According to HSE06 with spin-orbit coupling, PbHgO3 (P63/mmc) has a band gap by HSE06 with spin-orbit coupling of 0.06 eV and an inversion energy by HSE06 (negative if inverted) of 0.06 eV.
At the HSE06 with spin-orbit coupling level, RbTe (No. 194) shows a band gap by HSE06 with spin-orbit coupling of 0.00 eV and a topological band gap by HSE06 of 0.00 eV.